First-principles data

Crystal; Symmetry; System; Theory; Result
Hg₃CdS₄; I-42m; electron transport; HSE06 + spin-orbit coupling; "(S²σ/τ)_max at room temperature 1.1 ×10¹⁰ W/(m K² s); (S²σ/τ)_max at T = 600 K 3.1 ×10¹⁰ W/(m K² s); (S²σ/τ)_max at T = 900 K 5.7 ×10¹⁰ W/(m K² s)"
Bi6MoO12; R-3; holes; r²SCAN + spin-orbit coupling; (S²σ/τ)_max at room temperature subject to abs(S) ≥ 100 μV/K 8.9 ×10¹⁰ W/(m K² s)
AuAsSe; Pca2₁; electron transport; HSE06 + spin-orbit coupling; (S²σ/τ)_max at T = 600 K subject to abs(S) ≥ 100 μV/K 14 ×10¹⁰ W/(m K² s)
C₄H₁₄CdCl₄N₂; P2₁/c; holes; r²SCAN + spin-orbit coupling; "(S²σ/τ)_max at room temperature 12 ×10¹⁰ W/(m K² s); (S²σ/τ)_max at T = 600 K 13 ×10¹⁰ W/(m K² s); (S²σ/τ)_max at T = 900 K 12 ×10¹⁰ W/(m K² s)"